Simulation summary

compound & symmetry & system & theory & result \\
\hline
Nd₂Ni₂Al & Immm & - & r²SCAN & bare plasma frequency ωpl 3.69 eV; √⟨v_F²⟩ 3.90 ×10⁵ m/s; λ × ρ0 14.9 ×10⁻¹⁶ Ω m²; lowest plasma frequency ωp 3.26 eV; plasma frequency along the direction where it is highest 4.00 eV; resistivity × MFP along the best axis 14.0 ×10⁻¹⁶ Ω m² \\
Zr₂IrAu & P4/mmm & - & r²SCAN & bare plasma frequency ωpl 5.02 eV; √⟨v_F²⟩ 4.59 ×10⁵ m/s; λ × ρ0 9.60 ×10⁻¹⁶ Ω m²; lowest plasma frequency ωp 3.15 eV; plasma frequency along the direction where it is highest 5.73 eV; resistivity × MFP along the best axis 7.38 ×10⁻¹⁶ Ω m² \\
ilmenite-type CuVO₃(0001) surface & R-3 & Cu-terminated, with 3 O beneath, from the bulk band edges & HSE & surface ionization energy 5.46 eV \\
Tl₂CdSnTe₃Se & Cm & - & r2SCAN+rVV10+SOC & density of states N(E) averaged over approximately EF ± 0.2 eV 0.372 states/eV per atom \\
CaLa₂Ga₂ & P4/mbm & - & r²SCAN & D(EF) 0.84 per eV per atom \\
Zn₂CdSe₃ & Cmc2₁ & - & HSE & calculated density 5.324 g/cc; mean nearest-neighbour distance 2.501 Å; lattice constant a 12.39 Å; lattice parameter b 7.159 Å; unit-cell edge length c 6.751 Å; average Se-site bond length (4 nearest neighbors) 2.534 Å \\
CsAlS₂ & C2/c & [010] axis strained uniaxially by -2.25% & HSE & average electron effective mass 0.33 m₀ \\
Sc₂NiAs₂ & P6₃/mmc & - & r²SCAN & ⟨V_Bader⟩(Sc) 11.1 Å³; ⟨V_Bader⟩(Ni) 14.3 Å³; ⟨V_Bader⟩(As) 26.2 Å³ \\
Y₆Ru₅Pt & Immm & - & r²SCAN & absorptive part of the interband relative permittivity at 0.5 eV 57; absorptive part of the interband relative permittivity at 0.75 eV 20; absorptive part of the interband relative permittivity at 1 eV 14; absorptive part of the interband relative permittivity at 1.25 eV 14; absorptive part of the interband relative permittivity at 1.5 eV 15; absorptive part of the interband relative permittivity at 2 eV 11 \\
FeNiPt₄ & Cmmm & - & r²SCAN & D(EF) 0.53 per eV per atom \\
C₆H₁₀N₈O₁₂Sr & C2/c & - & r2SCAN+rVV10 & DOS effective mass m*_DOS (holes) 7.2 m₀; effective DOS Nv (T = 300 K) 4.9e+20 cm⁻³; energy separation between the two highest valence bands 0.00 eV \\
Ba₈AgSn₂ & C2/m & - & r²SCAN & N(EF) including spin-orbit coupling 0.36 per eV per atom \\